First-principles data

We ran DFT-HSE06 on MoCoSi in P4/nmm and found that its unit cell volume is 73.96 Å³ and its number of atoms in the cell is 6.
We ran rev-vdW-DF2 on Pb$_{3}$ZrSn$_{2}$O$_{9}$ in P4mm and found that its unit cell volume (Z = 1) is 213.2 Å³ and its volume per atom is 14.21 Å³.
When Cd$_{5}$ZnSe$_{4}$Te$_{2}$ in Cm is calculated with DFT-PBEsol, the unit cell volume (Z = 2) is 696.8 Å³ and the volume per atom is 29.03 Å³.
When SnCSi6 in Pmm2 is calculated with DFT-PBEsol, the unit cell volume is 146.0 Å³ and the number of atoms in the cell is 8.
We ran DFT-PBEsol on Ca$_{2}$O$_{3}$(BrO$_{3}$)$_{3}$ in P1 and found that its unit cell volume (17 atoms) is 246.7 Å³ and its volume per atom is 14.51 Å³.
When cadmium cyanamide (CdCN$_{2}$) in R-3m is calculated with DFT-PBEsol, the unit cell volume (hexagonal axes, 12 atoms) is 157.3 Å³.
When AcAsO in Cmcm is calculated with DFT-r2SCAN, the unit cell volume (Z = 4) is 266.3 Å³.
We ran DFT-r2SCAN on SrBi$_{2}$O(BO$_{3}$)$_{2}$ in P6$_{3}$/m and found that its unit cell volume is 937.4 Å³ and its number of formula units Z is 6.
We ran GAM on YRhH6 in R-3m and found that its unit cell volume (hexagonal axes) is 206.4 Å³ and its number of formula units Z is 3.
We ran DFT-r2SCAN on GaAlB$_{2}$P$_{4}$ in Cm and found that its unit cell volume is 250.6 Å³, its number of formula units Z is 2 and its volume per atom is 15.66 Å³.
We ran r2SCAN+U on Ba$_{16}$Co$_{15}$MnO$_{48}$ in P-1 and found that its unit cell volume (80 atoms) is 1070 Å³.
We ran DFT-PBEsol on KSnAs in P6$_{3}$mc and found that its unit cell volume (6 atoms) is 184.8 Å³ and its volume per atom is 30.80 Å³.